Sc4In2GaN7 (R3m) by PBEsol -> elastic constant C13 101.0 GPa, elastic constant C33 397.3 GPa, elastic constant C44 104.0 GPa, ν_H 0.254, polycrystalline P-wave velocity 7.755 km/s, S-wave velocity of the polycrystalline material 4.456 km/s
Ba2ZnIn (P4/mmm) by HSE06 -> elastic constant C13 14.52 GPa, elastic constant C33 37.04 GPa, elastic constant C44 20.02 GPa, ν_H 0.209, polycrystalline P-wave velocity 2.912 km/s, S-wave velocity of the polycrystalline material 1.765 km/s
Sc2PdAg (P4/mmm) by PBEsol -> elastic constant C13 92.65 GPa, elastic constant C33 128.4 GPa, elastic constant C44 44.01 GPa, orientationally averaged unscreened plasma frequency 5.910 eV, ab-plane unscreened plasma frequency 5.973 eV, c-axis unscreened plasma energy 5.782 eV